Calculated properties

Calculations on orthorhombic NiAg6Au17 (Immm) with r2SCAN yield a total magnetic moment of 0.33 μB/formula unit.

With PBE, we obtain for tetragonal YSbF8 (P42/mmc) a total magnetic moment of 0.00 μB/formula unit.

Calculations on cubic Tl2NaSmCl6 (Fm-3m) with WC (remark: another spin order may be lower) yield a total magnetic moment of 5.0 μB/formula unit.

Calculations on tetragonal LuIn7 (P4/mmm) with r2SCAN yield a total magnetic moment of 0.00 μB/formula unit.

Calculations on monoclinic KTl3UO5 (Cm) with r2SCAN yield a total magnetic moment of 0.00 μB/formula unit.

With r2SCAN, we obtain for monoclinic CaPt2In3 (C2/m) a total magnetic moment of 0.00 μB/formula unit.

Calculations on Mn4FeNi3 (Pmmm) with r2SCAN (remark: another spin order may be lower) yield a total magnetic moment of 17.73 μB/formula unit.

With LDA (VWN), we obtain for cubic CrZn12 (Im-3) (remark: not the ground state) a total magnetic moment of 2.11 μB/formula unit.

With r2SCAN, we obtain for monoclinic Zn15AuO12S4 (Cm) (remark: the magnetic order is undecided) a total magnetic moment of 1.00 μB/formula unit.

Calculations on tetragonal Zn3MnS4 (I-42m) with r2SCAN yield a total magnetic moment of 0.00 μB/formula unit.

With PBEsol, we obtain for TaCoGe (Pnma) a total magnetic moment of 0.00 μB/formula unit.

Calculations on monoclinic Au2TeSe (Cm) with r²SCAN+D4 yield a total magnetic moment of 0.00 μB/formula unit.

With r²SCAN0, we obtain for tetragonal manganese distannide (I4/mcm) a total magnetic moment of 3.8 μB/formula unit.

With r2SCAN, we obtain for monoclinic Ni6Ir15Cu2Au4 (C2/m) (remark: the magnetic order is undecided) a total magnetic moment of 4.24 μB/formula unit.

With HSEsol, we obtain for tetragonal Rb2AgIrBr6 (I4/m) a total magnetic moment of 0.00 μB/formula unit.

With PBEsol, we obtain for tetragonal TaFeNi2 (I4/mmm) (remark: another spin order may be lower) a total magnetic moment of 1.72 μB/formula unit.

With r2SCAN, we obtain for orthorhombic gallium vanadate (C2221) a total magnetic moment of 0.00 μB/formula unit.

With r2SCAN, we obtain for monoclinic K2Zr6O4N5 (C2/m) a total magnetic moment of 0.00 μB/formula unit.

Calculations on monoclinic CoSn2I6 (C2/m) with PBEsol+SOC (remark: another spin order may be lower) yield a total magnetic moment of 2.95 μB/formula unit.

Calculations on Th3NbSn2Ge3 (P63/mcm) with r2SCAN yield a total magnetic moment of 0.00 μB/formula unit.

With r2SCAN, we obtain for orthorhombic RbK2VO4 (Pnma) a total magnetic moment of 0.00 μB/formula unit.

Calculations on trigonal LiYMo3O8 (P3m1) with r²SCAN+rVV10 yield a total magnetic moment of 0.00 μB/formula unit.

Calculations on blossite (copper pyrovanadate) with PBEsol (remark: not the ground state) yield a total magnetic moment of 2.00 μB/formula unit.

Calculations on TiTaO4 (Cmmm) with SCAN yield a total magnetic moment of 0.80 μB/formula unit.

With HSE06, we obtain for rhombohedral Ag2MnV3O8 (R3m) (remark: not the ground state) a total magnetic moment of 8.00 μB/formula unit.

With PBEsol+SOC, we obtain for tetragonal CrAl8 (I4/mmm) a total magnetic moment of 2.34 μB/formula unit.

Calculations on tetragonal Al2MnAg (P4/mmm) with LDA (remark: other calculations of this phase find no net moment) yield a total magnetic moment of 1.86 μB/formula unit.

With r2SCAN, we obtain for Be2SiO4 (Cmmm) a total magnetic moment of 0.00 μB/formula unit.

Calculations on cubic LiMgRuAl (F-43m) with r2SCAN yield a total magnetic moment of 0.00 μB/formula unit.

Calculations on HoPd5Al2 (I4/mmm) with r2SCAN (remark: 4f moments left out) yield a total magnetic moment of 0.00 μB/formula unit.

Calculations on tetragonal protactinium pentafluoride (I4/m) with r²SCAN+rVV10 yield a total magnetic moment of 0.00 μB/formula unit.

With PBEsol, we obtain for rhombohedral Sr2FeAuO6 (R-3) (remark: not the ground state) a total magnetic moment of 3.63 μB/formula unit.